First-principles data

formula & symmetry & method & result \\
\hline
Zr$_{4}$V$_{4}$W$_{3}$Re & C2/m & PBE & unit cell volume 419.5 Å³; number of atoms in the cell 24; volume per atom 17.48 Å³ \\
GeSnS$_{3}$Se & P3m1 & r²SCAN+D3(BJ) & unit cell volume 132.3 Å³; number of formula units Z 1 \\
tetragonal KNbO$_{3}$ & - & PBEsol+D3(BJ) & unit cell volume (5 atoms) 62.75 Å³ \\
GaAl2As2Sb & I-4m2 & r2SCAN & unit cell volume (Z = 2) 299.6 Å³ \\
zinc-blende ScN & - & PBEsol & unit cell volume 113.9 Å³; number of formula units Z 4 \\
CuAg$_{3}$Ge$_{2}$S$_{6}$ & P1 & r2SCAN & unit cell volume 253.0 Å³; number of atoms in the cell 12; volume per atom 21.08 Å³ \\
Zr$_{2}$Mo$_{3}$Ni & R-3m & SevenNet-l3i5 (machine-learned potential) & unit cell volume (hexagonal axes) 314.1 Å³; number of formula units Z 3 \\
Ti6Ga2C & P4/mmm & optPBE-vdW & unit cell volume 138.0 Å³; number of formula units Z 1; volume per atom 15.33 Å³ \\
La$_{4}$TeS$_{3}$O$_{4}$ & Cm & MACE-MPA-0 (machine-learned potential) & unit cell volume 494.6 Å³; number of atoms in the cell 24 \\
CaF$_{2}$ & I4/mmm & r2SCAN & unit cell volume 70.74 Å³; number of formula units Z 2; volume per atom 11.79 Å³ \\
YGaF$_{6}$ & Fm-3m & revTPSS & unit cell volume 541.7 Å³; number of atoms in the cell 32 \\
Bi14O16(SeO4)5 & C2 & r2SCAN & unit cell volume 1636 Å³; number of atoms in the cell 110 \\
LiLaAu$_{4}$Ge$_{4}$ & P4mm & PBEsol & unit cell volume 202.1 Å³; number of formula units Z 1; volume per atom 20.21 Å³ \\
MnCoB & Fmmm & PBE & unit cell volume 213.4 Å³; number of atoms in the cell 24; volume per atom 8.892 Å³ \\
Hf$_{3}$ZrC$_{4}$ & P4/mmm & PET-MAD-S 1.6 (machine-learned potential) & unit cell volume 101.3 Å³; number of formula units Z 1 \\
antiferrodistortive SrTiO$_{3}$ & - & AM05 & unit cell volume 237.6 Å³; number of atoms in the cell 20 \\